## MgVNi2 (space group P4/mmm, No. 123)
r²SCAN results
EFG tensor eigenvalue Vzz for Mg: -1.32 ×10²¹ V/m²
Mg-site field-gradient asymmetry parameter: 0.00
magnitude of the Mg quadrupole coupling constant: 6.35 MHz
highest ν_NQR(Mg): 1.90 MHz
EFG tensor eigenvalue Vzz for V: 1.37 ×10²¹ V/m²
V-site field-gradient asymmetry parameter: 0.00

## Zn5Al (space group Amm2, No. 38)
r²SCAN results
unscreened plasma frequency: 8.19 eV
Fermi-surface rms average of vF: 12.3 ×10⁵ m/s
electrical resistivity times electron MFP: 9.81 ×10⁻¹⁶ Ω m²
ωp,min: 6.81 eV
max. plasma freq.: 10.07 eV
ρ × λ (best axis): 7.49 ×10⁻¹⁶ Ω m²

## Rb4NaPu3O12 (space group Im-3m, No. 229)
HSE results
computed smallest direct gap: 2.49 eV

## SrAs (space group P-62m, No. 189)
r2SCAN+rVV10 results
axial strain εa (%) at a volume strain of 1%: 0.32
Δc/c0 in percent at a ΔV/V0 of 1%: 0.36

## Sr3SiCl2 (space group Immm, No. 71)
r2SCAN+rVV10 results
cell volume per atom: 31 A^3/atom

## BaBiSbO6 (space group P-31c, No. 163), nitrogen-on-oxygen substitution
DD-RSH-CAM results
remark: further charges may be stable
(3+/2+) thermodynamic transition level above the valence band edge: 1.17 eV
(3+/2+) thermodynamic transition level below the conduction band edge: 3.77 eV
(2+/1+) thermodynamic transition level above the valence band edge: 2.29 eV
(2+/1+) thermodynamic transition level below the conduction band edge: 2.65 eV

## MgNbRuAl (space group F-43m, No. 216)
r2SCAN + SOC results
spin-splitting energy ΔE (VB): 18 meV
magnitude of the conduction-band spin splitting: 0.00 meV
spin-splitting parameter α of the conduction band: 0.06 eV Å

## Au3In2Sb (space group Cmcm)
GGA-PBEsol results
cell volume per atom: 22 A^3/atom

## Heusler Co2MnSn
r²SCAN results
remark: the magnetic order is undecided
maximum magnetic moment on an individual atom: 3.41 μ_B
spontaneous magnetization: 1.15 T
absolute spin polarisation at the Fermi level: 28 %
measured: ordered moment = 3.6 μB (L2_1, for Mn); Co2MnSn (Fm-3m): saturation magnetisation = 0.993 T (298 K, effective magnetisation, includes small anisotropy contribution; 100 nm film, ferromagnetic resonance)

## NbCo4Ru (space group F-43m, No. 216)
r²SCAN results
unscreened Drude plasma frequency ħω_p: 3.15 eV
energy of the lowest-lying plasmon: 9.92 eV
solar absorptance αs (opaque): 36 %
T_lum (film thickness 10 nm): 14 %
mean imaginary part of the interband dielectric function from 800 to 2500 nm: 70

## MgGa2Se4 (space group I-4, No. 82)
r2SCAN+rVV10 results
u_rms,∥c(Mg, 298 K): 0.129 Å
u_rms of Mg perpendicular to c at 298 K: 0.113 Å
u_rms,∥c(Ga, 298 K): 0.101 Å
u_rms of Ga perpendicular to c at 298 K: 0.108 Å
u_rms,∥c(Se, 298 K): 0.107 Å
u_rms of Se perpendicular to c at 298 K: 0.106 Å

## MnIrZnGa (space group F-43m)
r²SCAN results
spontaneous magnetization: 0.79 T
degree of spin polarisation at the Fermi energy: 18 %

## TaOsTe4 (2L)
r2SCAN+rVV10 results
remark: this method failed a lab check: work of separation
work of separation W_sep: 0.361 J/m²

## Nb2Mo5 (space group C2/m, No. 12)
r2SCAN+rVV10 results
cell volume per atom: 16 A^3/atom

## LaAgCd (space group P-6m2, No. 187)
r²SCAN results
T_lum (film thickness 10 nm): 38 %
energy width ΔE of the hyperbolic window: 0.00 eV
mean imaginary part of the interband dielectric function from 800 to 2500 nm: 47

## CsSrF3 (space group Pm-3m), (100) surface, ending in SrF2 over CsF, from the bulk band edges
HSE results
surface electron affinity: -0.7 eV

## SrCaMo2O8 (space group I-4m2)
r²SCAN results
electron Fröhlich coupling constant: 3.75
electron polaron binding energy: 196 meV
e⁻ polaron eff. mass: 2.9 m0
Fröhlich coupling constant α for holes: 10.8
effective longitudinal optical phonon frequency: 49 meV

## TeSe2 (space group C2, No. 5), uniaxially strained by -1% along [010]
r2SCAN+D3(BJ) results
lowest optical phonon frequency at Γ (imaginary shown as negative): 104.0 cm^-1

## BaGa2SiS6 (space group P1, No. 1)
r2SCAN shifted to the HSE06 gap results
refractive index at 589 nm in a direction 22° from the a axis: 2.34
principal refractive index at 589 nm (axis inclined 43° to c): 2.35
refractive index at 589 nm in a direction 48° from the b axis: 2.39

## Mg2ZnO3 (space group Cmc21), Mg on Zn's site, in the growth that favours it most
r2SCAN with HSE06 band edges results
formation energy (EF = Eg/2): 0.16 eV

## Rh2Al9 (space group P21/c, No. 14), T/K = 600
r²SCAN results
remark: metallic, and in good metals electrons carry most of the heat; the lattice part leaves out scattering by electrons, so may be too high
lattice contribution to the thermal conductivity along a within one grain of size 100 nm: 1.2 W/m·K
lattice contribution to the thermal conductivity along b within one grain of size 100 nm: 1.2 W/m·K
lattice thermal conductivity κL of an individual 100 nm crystallite along the c axis: 1.2 W/m·K

## Na2Mn3Cl8 (space group R-3m)
HSE results
maximum absolute local magnetic moment on Mn (atomic-sphere integration): 4.52 μ_B

## Hf4CuGaC2 (space group P-6m2, No. 187)
r²SCAN results
EFG tensor eigenvalue Vzz for Cu: -5.19 ×10²¹ V/m²
Cu-site field-gradient asymmetry parameter: 0.00
magnitude of the Cu quadrupole coupling constant: 27.6 MHz
highest ν_NQR(Cu): 13.8 MHz
EFG tensor eigenvalue Vzz for Ga: -16.5 ×10²¹ V/m²
Ga-site field-gradient asymmetry parameter: 0.00

## Ag2ZnSiS2Te2 (space group Fmm2, No. 42)
r²SCAN results
cell volume per atom: 25 A^3/atom